Simulation summary

## SrLaMnSnO6 (P1)
HSE06 results
max abs(m) in Mn atomic spheres: 3.33 Bohr magnetons

## Tl2Co3Cl8 (C2/m)
HSE06 results
max abs(m) in Co atomic spheres: 2.69 Bohr magnetons

## FeV3(PO4)6 (R3)
HSE06 results
max abs(m) in Fe atomic spheres: 4.13 Bohr magnetons

## Sr6BiFe(BO3)6 (R-3)
HSE06 results
max abs(m) in Fe atomic spheres: 4.10 Bohr magnetons

## LaCr(PO4)2 (P-3)
HSE06 results
max abs(m) in Cr atomic spheres: 2.45 Bohr magnetons

## Tl3CaCu2F9 (P-3m1)
HSE06 results
max abs(m) in Cu atomic spheres: 0.86 Bohr magnetons

## Ca2AgHgF8 (P-1)
HSE06 results
max abs(m) in Ag atomic spheres: 0.63 Bohr magnetons

## Co(SO4)2 (C2/m)
HSE06 results
max abs(m) in Co atomic spheres: 1.13 Bohr magnetons

## SrFe2(P2O7)2 (P-1)
HSE06 results
max abs(m) in Fe atomic spheres: 4.10 Bohr magnetons

## TiTa3S6 (P6322)
HSE06 results
max abs(m) in Ti atomic spheres: 0.82 Bohr magnetons

## CrF3 (chromium(III) fluoride) (C2/m)
HSE06 results
max abs(m) in Cr atomic spheres: 2.44 Bohr magnetons
measured: CrF3 (rhombohedral VF3 type, R-3c): ordered moment 3 μB (for Cr, neutron diffraction)

## RbCaTiBr6 (C2/c)
HSE06 results
max abs(m) in Ti atomic spheres: 0.88 Bohr magnetons

## SrMoF6 (R-3)
HSE06 results
max abs(m) in Mo atomic spheres: 1.12 Bohr magnetons

## Ba12GaSi3S20 (Pm)
HSE06 results
max abs(m) in S atomic spheres: 0.55 Bohr magnetons

## Sr3Ti5O12 (C2/c)
HSE06 results
max abs(m) in Ti atomic spheres: 0.70 Bohr magnetons